NbCoNiZn in F4̄3m, No. 216
functional: DFT-r2SCAN
normalized volume derivative of the magnetic moment, (V/M)(dM/dV): 0.39
bulk modulus of elasticity: 189 GPa